Calculated properties

HSE06 with r2SCAN's spin-orbit shift predicts that a PtS2/HfSe2 heterobilayer has a calculated band gap E_g of HfSe2 of 1.13 eV and a calculated band gap E_g of PtS2 of 2.62 eV.